Simulation summary

the SnSe₂/CdPSe₃ vdW heterojunction was studied in r2SCAN+rVV10, where its binding energy between the layers equals 12.4 meV/Å^2, its interlayer distance equals 3.55 Å and its potential step due to the interface dipole equals 0.0404 eV.